| formula | symmetry | method | result |
|---|---|---|---|
| Zn2Cu | No. 227 | SevenNet-l3i5 (machine-learned potential) | unit cell volume 331.8 Å³; number of formula units Z 8; volume per atom 13.83 Å³ |
| TiPtAl5 | No. 123 | PET-OMAD-S (machine-learned potential) | volume of the unit cell 113.4 Å³; number of formula units Z 1 |